Calculated properties

ordered Sn₀.₅Si₀.₂₅Ge₀.₂₅O₂ in No. 71 by DFT-PBEsol → cell volume V (24 atoms) 248.8 Å³
BiAgCaTe₃ in No. 11 by r²SCAN+rVV10 → volume of the conventional unit cell (Z = 2) 368.5 Å³
Ta₂MnEu₃O₉ in No. 164 by PBE+U → volume of the unit cell 204.9 Å³, number of atoms in the cell 15
Ru2Co3Si10 in R-3m by DFT-PBEsol → unit cell volume (hexagonal axes, 45 atoms) 602.1 Å³
TiSiC₂ in No. 186 by DFT-PBEsol → volume of the unit cell 92.46 Å³, number of formula units Z 2
IrNiY in No. 74 by DFT-r2SCAN → volume of the unit cell 197.0 Å³, number of formula units Z 4
TiHf₂Se₄S₂ in No. 2 by HSE06+D3(BJ) → unit-cell volume (9 atoms) 194.5 Å³, volume per atom 21.61 Å³
SnGaAu in No. 107 by PET-OMat-S (machine-learned potential) → cell volume V (6 atoms) 128.2 Å³
CuYSb₂ in No. 129 by MACE-MPA-0 (machine-learned potential) → unit cell volume (Z = 2) 184.3 Å³, volume per atom 23.04 Å³
AuInSe2 in R-3m by SevenNet-l3i5 (machine-learned potential) → cell volume (hexagonal axes) 274.6 Å³, number of atoms in the cell 12
InSc₃Se₃S₃ in No. 146 by DFT-PBEsol → unit cell volume (hexagonal axes) 672.7 Å³, number of atoms in the cell 30, volume per atom 22.42 Å³
Cr₂NaF₆ in No. 163 by DFT-PBE → volume of the conventional unit cell (Z = 2) 221.8 Å³
Al₄ZnCdO₈ in No. 216 by DFT-r2SCAN → cell volume 558.3 Å³, number of formula units Z 4
10H-SiC in No. 156 by DFT-r2SCAN → volume of the unit cell (Z = 10) 206.6 Å³
ordered AlAs₀.₂₅Sb₀.₇₅ in No. 25 by DFT-PBEsol → unit cell volume 220.9 Å³, number of atoms in the cell 8
Zn6B2C3O3 in Pmm2 by DFT-PBE → conventional cell volume 165.9 Å³, number of formula units Z 1, volume per atom 11.85 Å³